Q: What does DFT-PBEsol give for TaZrMn4 in F-43m?
A: The E_form is -0.22 eV/atom.

Q: What does SCAN+rVV10 give for Sn₅PbSe₆ in C2/m, no. 12?
A: The E_form is -0.40 eV/atom.

Q: What does DFT-PBEsol give for NiPdSrSi₅ in Imm2, no. 44?
A: The E_form is -0.33 eV/atom.

Task: estimate the DFT-r2SCAN result for Au₄Ca₄Sr₃ in Immm, no. 71.
Answer: E_form -0.64 eV/atom

Q: What does DFT-r2SCAN give for SnGaAgSe₄ in I-4, no. 82?
A: The E_form is -0.49 eV/atom.

Task: estimate the MACE-MPA-0 (machine-learned potential) result for Zn₂Au₄Y₃La₃ in I4/mmm, no. 139.
Answer: E_form -0.65 eV/atom

Task: estimate the OFR2 result for V₂SnS₆ in C2/m, no. 12 (ferromagnetically ordered) (remark: doubtful: it includes the strain energy of another functional's geometry).
Answer: E_form -0.79 eV/atom

Q: What does r2SCAN+U+rVV10 give for (H₃O)Fe(H₅O₂)F₅·2H₂O in Pc, no. 7?
A: The E_form is -1.49 eV/atom.

Q: What does DFT-r2SCAN give for BaCaMg2Rh in P4/mmm?
A: The E_form is -0.24 eV/atom.

Q: What does DFT-r2SCAN give for TlCdHgNbZr₄B₈ in P31m, no. 157?
A: The E_form is -0.76 eV/atom.

Task: estimate the r2SCAN+U+rVV10 result for FrNiI3 in P63/mmc.
Answer: E_form -0.88 eV/atom

Task: estimate the DFT-r2SCAN result for TaPtCu in P-6m2.
Answer: E_form -0.41 eV/atom